Simulation summary

Crystal, Space group, System, Theory, Mobility of electrons at 300 K by AMSET [cm²/(V s)], Mobility of electrons at 300 K by AMSET along the second-best axis [cm²/(V s)], Share of polar phonons in the pure crystal's scattering of electrons at 300 K [%], Rate at which polar phonons scatter electrons in the pure crystal at 300 K [per ps], Mobility with 10¹⁹ electrons per cm³ at 300 K by AMSET [cm²/(V s)], Conductivity with 10¹⁹ electrons per cm³ at 300 K by AMSET [S/cm]
Mg3CdSb4, P21, "temperature: 300, bands: hse06, carriers: electrons, doping: 19", "AMSET without the carriers' screening of phonons (r²SCAN's bands fitted to HSE06's, with spin-orbit coupling)", 229, 244, 98, 26.4, 173, 276